Computed values

formula; space group; functional; remark; total magnetic moment [μB per formula unit]
Cu2CdGe3S8; #81; r²SCAN; -; 0.00
BaSr2FeSn2O9; #164; MS-PBEl; another spin order may be lower; 2.86
Sr3Pd2Sb3; Cmcm; r²SCAN; -; 0.00
W4FeB4; Immm; r²SCAN; -; 0.00
Y15NiGe16O56; Cm; r²SCAN; -; 1.00
LiEuPSe4; #40; RPBE; "it relaxed far from the starting structure; in its own antiferromagnetic order"; 0.00
YRhPdP2; #119; r²SCAN; -; 0.00
CsB2PO6; #33; r²SCAN; -; 0.00
Pu2SOF2; #115; r²SCAN; another spin order may be lower; 10.00
PrZnSbO; #129; TASK; other calculations of this phase find no net moment; 2.03
Cu2InGaO4; #164; r²SCAN; -; 0.00
MnRu5Al4; #123; GGA-PBEsol; other calculations of this phase find no net moment; 2.15